With DD-r²SCANH with spin-orbit coupling, we obtain for BeSrSbH (#156) an excess of the least direct gap over the band gap by DD-r2SCANH of 0.72 eV. With PBEsol, we obtain for ZnMgO2 (#115) a formation energy of -2.06 eV/atom. Calculations on GaNb2TaC2 (#194) with r2SCAN yield a density of 9.60 g/cm³, a cohesive energy of 7.15 eV/atom and a states at Fermi level of 0.111 per eV per atom. Calculations on Sc2CaO4 (#62) with r2SCAN yield a hole mass in the heaviest direction of 4.68 mₑ, a holes' distance to the next band at their edge of 0.10 eV, an electrons' least distance to the next band, among the states near their edge of 0.20 eV, a holes' least distance to the next band, among the states near their edge of 0.00 eV, a distance from the electrons' edge to the other spin's of 0.00 eV and a distance from the holes' edge to the other spin's of 0.00 eV. With r²SCAN+U, we obtain for CrAuO2 (#166) a volume of 12.1 Å³/atom. With PBE, we obtain for the (010) surface of In2AlP2Sb (Imm2) (10.7 Å film) a surface energy of 0.56 J/m2. With PBEsol, at 300 K with vibrations, we obtain for MnMoB2 (#38) a volume at 300 K with vibrations by PBEsol of 9.33 Å³ per atom. Calculations on cotunnite-type SrCl2 (#62) with r²SCAN+rVV10 yield a hole self-trapping energy of 0.95 eV, a depth of the self-trapped hole's level of 2.74 eV and a hole hopping barrier of 0.32 eV.